First-principles data

compound  space group  theory  result
Ca4RuN4  P-1, triclinic  DFT-HSE06  unit-cell volume 273.7 Å³; number of atoms in the cell 18
rock-salt VN  Fm-3m  DFT-PBEsol  unit-cell volume (Z = 4) 67.60 Å³